r²SCAN run on Tl2Zr3OF12 in R-3m finished: electrons per atom (filled shells, O 2p) = 4.9, band centre from the valence band top (filled shells, O 2p) = -2.26 eV, electrons per atom (filled shells, F 2p) = 5.6, band centre from the valence band top (filled shells, F 2p) = -3.48 eV
PET-OMat-S (machine-learned potential) run on Na3TaSeTe3 in R3m finished: formation energy = -0.72 eV per atom
r²SCAN run on Zn3As2O6 in P21/c finished: mean Bader basin volume (Zn) = 11.0 Å³, mean Bader basin volume (As) = 21.2 Å³, mean Bader basin volume (O) = 14.8 Å³
r²SCAN+SOC run on Hf3N4 in Fd-3m finished: r2SCAN gap with the coupling = 1.30 eV [experimental value: Hf3N4 (cubic Th3P4 type, I-43d): band gap 1.8 eV (nearly direct; spectroscopy combined with theory, soft X-ray spectroscopy)]
r²SCAN run on Y2GeMoO8 in I-4 (remark: signs depend on the cell's orientation) finished: second-harmonic coefficient (d14) = 3.05 pm/V, second-harmonic coefficient (d31) = 1.29 pm/V
r²SCAN run on Mn2Ni3Ga in P-3m1 finished: plasma frequency = 5.87 eV, rms Fermi velocity = 4.57 ×10⁵ m/s, resistivity times mean free path = 9.29 ×10⁻¹⁶ Ω m², lowest plasma frequency = 4.96 eV, highest plasma frequency = 6.27 eV, resistivity times mean free path along best axis = 8.57 ×10⁻¹⁶ Ω m²
r²SCAN run on V2Pd9Zn in P4/mmm finished: field gradient Vzz (V) = -1.45 ×10²¹ V/m², field gradient's asymmetry (V) = 0.00, quadrupole coupling size (V) = 1.83 MHz, highest NQR line (V) = 0.392 MHz, field gradient Vzz (Zn) = 0.87 ×10²¹ V/m², field gradient's asymmetry (Zn) = 0.00
r²SCAN run on CaZnOS in Cmc21 finished: electron Frohlich coupling = 1.18, electron polaron binding = 62 meV, electron polaron mass = 0.38 m_e, hole Frohlich coupling = 1.90, hole polaron binding = 101 meV, hole polaron mass = 1.0 m_e
r²SCAN run on Cs2AlF5 in P4/mmm finished: mean electron effective mass = 0.66 electron masses
r²SCAN+rVV10, from the optical spectrum run on Nb5Sb4 in I4/m finished: plasma energy of the free electrons = 2.76 eV
AMSET (on r²SCAN's bands) run on SrAl4C2N2 in P42/m, wavelength: 405, thickness: 400, diameter: 20, bias: 0.8, gap: HSE06, bands: semilocal finished: mobility of electrons in the photodiode = 111.9 cm²/(V s), mobility of holes in the photodiode = 24.5 cm²/(V s)
r²SCAN run on ZnSc4N3 in P63/mmc finished: largest atomic moment = 0.04 μB, magnetisation = 0.03 T, size of the spin polarisation at Fermi level = 42 %
DFT-LDA run on hafnium monosilicide (HfSi) in P63/mmc (remark: doubtful) finished: mean Fermi velocity = 5.017 10⁵ m/s
r²SCAN run on CaAu4Bi2 in R-3m finished: density = 12.07 g/cm³, mean distance to the nearest neighbour = 2.916 Å, lattice constant a = 4.872 Å, lattice constant c = 25.01 Å, mean distance from the Bi site to its 4 nearest neighbours = 2.904 Å
GGA-PBEsol run on Mg2NiSi in P63/mmc finished: elastic constant C33 = 100.5 GPa, elastic constant C44 = 58.42 GPa, Poisson's ratio (Hill average) = 0.218, longitudinal speed of sound in a polycrystal = 6.692 km/s, transverse speed of sound in a polycrystal = 4.017 km/s, elastic Debye temperature = 530.9 K
r²SCAN+rVV10 run on KGaTe2 in C2/c finished: formation energy = -0.82 eV per atom